[DFT-r2SCAN] Mg2In5Bi (space group Pbam, no. 55): mean Mg Bader volume = 9.0 Å³, mean In Bader volume = 29.4 Å³, mean Bi Bader volume = 38.5 Å³
[DFT-r2SCAN] NiAl3 (space group Cmcm, no. 63): mean Ni Bader volume = 27.7 Å³, mean Al Bader volume = 10.0 Å³
[r²SCAN+U] MnNpO4(OH)2 (space group P-1, no. 2): mean Mn Bader volume = 8.1 Å³, mean Np Bader volume = 13.6 Å³, mean O Bader volume = 13.7 Å³, mean H Bader volume = 2.2 Å³
[DFT-r2SCAN] Zr5Zn4 (space group P63/mcm): mean Zr Bader volume = 17.5 Å³, mean Zn Bader volume = 21.2 Å³
[DFT-r2SCAN] Y2ScAuC (space group P4/mmm): mean Y Bader volume = 16.2 Å³, mean Sc Bader volume = 12.5 Å³, mean Au Bader volume = 42.1 Å³, mean C Bader volume = 18.4 Å³
[r²SCAN+U+rVV10] Cs3Co2Cl8 (space group R-3m): mean Cs Bader volume = 37.6 Å³, mean Co Bader volume = 12.0 Å³, mean Cl Bader volume = 34.1 Å³
[DFT-r2SCAN] Li4NAt (space group Pbcm, no. 57): mean Li Bader volume = 4.2 Å³, mean N Bader volume = 38.8 Å³, mean At Bader volume = 57.6 Å³
[DFT-r2SCAN] SrPdIn2Ge (space group I4mm, no. 107): mean Sr Bader volume = 19.8 Å³, mean Pd Bader volume = 24.9 Å³, mean In Bader volume = 23.2 Å³, mean Ge Bader volume = 26.9 Å³
[DFT-r2SCAN] BaCuZnF7 (space group P21/c): mean Ba Bader volume = 23.1 Å³, mean Cu Bader volume = 7.0 Å³, mean Zn Bader volume = 8.5 Å³, mean F Bader volume = 12.8 Å³
[DFT-r2SCAN] Ni6PtCu5 (space group Immm, no. 71): mean Ni Bader volume = 10.9 Å³, mean Pt Bader volume = 16.5 Å³, mean Cu Bader volume = 10.7 Å³
[r²SCAN+rVV10] C6H10BF4N3O2 (space group P21, no. 4): mean C Bader volume = 7.8 Å³, mean H Bader volume = 3.8 Å³, mean B Bader volume = 1.0 Å³, mean O Bader volume = 16.0 Å³, mean N Bader volume = 13.0 Å³, mean F Bader volume = 15.1 Å³
[DFT-r2SCAN] MgNiCu2 (space group P4/mmm): mean Mg Bader volume = 5.0 Å³, mean Ni Bader volume = 15.1 Å³, mean Cu Bader volume = 14.6 Å³
[DFT-r2SCAN] Pt3Zn10 (space group Cm, no. 8): mean Pt Bader volume = 20.0 Å³, mean Zn Bader volume = 12.6 Å³
[r²SCAN+rVV10] SrLa2Te3 (space group P-3m1, no. 164): mean Sr Bader volume = 20.3 Å³, mean La Bader volume = 25.0 Å³, mean Te Bader volume = 46.0 Å³
[DFT-r2SCAN] Ni8Sn2Sb (space group Immm, no. 71): mean Ni Bader volume = 12.1 Å³, mean Sn Bader volume = 17.3 Å³, mean Sb Bader volume = 16.1 Å³
[r²SCAN+U+rVV10] MnWO4 (space group C2/c, no. 15): mean Mn Bader volume = 9.9 Å³, mean W Bader volume = 9.0 Å³, mean O Bader volume = 12.4 Å³
[DFT-r2SCAN] Y3Mg3PtAl2 (space group P-62m, no. 189): mean Y Bader volume = 18.2 Å³, mean Mg Bader volume = 7.9 Å³, mean Pt Bader volume = 46.0 Å³, mean Al Bader volume = 41.0 Å³
[DFT-r2SCAN] Sc11Pt4In9 (space group Cmmm, no. 65): mean Sc Bader volume = 12.2 Å³, mean Pt Bader volume = 27.1 Å³, mean In Bader volume = 28.9 Å³
[r²SCAN+U] Ac2Pu2O7 (space group Fd-3m): mean Ac Bader volume = 21.7 Å³, mean Pu Bader volume = 16.7 Å³, mean O Bader volume = 15.2 Å³
[DFT-r2SCAN] Sc4MgZnAl2 (space group R-3m, no. 166): mean Sc Bader volume = 13.4 Å³, mean Mg Bader volume = 8.2 Å³, mean Zn Bader volume = 24.9 Å³, mean Al Bader volume = 36.1 Å³
[DFT-r2SCAN] BaHo2O4 (space group Pnma): mean Ba Bader volume = 22.1 Å³, mean Ho Bader volume = 13.2 Å³, mean O Bader volume = 14.7 Å³
[DFT-r2SCAN] Ti5Bi2As2 (space group Cmce, no. 64): mean Ti Bader volume = 11.9 Å³, mean Bi Bader volume = 33.4 Å³, mean As Bader volume = 22.7 Å³
[r²SCAN+rVV10] Ca3Ag2Br8 (space group C2/m, no. 12): mean Ag Bader volume = 22.5 Å³, mean Ca Bader volume = 13.8 Å³, mean Br Bader volume = 38.3 Å³
[DFT-r2SCAN] TiNi2Pt (space group Cmcm, no. 63): mean Ti Bader volume = 8.8 Å³, mean Ni Bader volume = 11.6 Å³, mean Pt Bader volume = 18.6 Å³